Simulation summary

Q: What does r2SCAN+rVV10 give for Immm K₂PtS₂(011) deposited on I4̄2m Cu₂ZnGeSe₄(001)?
A: The interface separation energy is 0.72 J/m2, the d_min (film–substrate) is 2.23 Å and the interface dipole potential is -2.04 eV.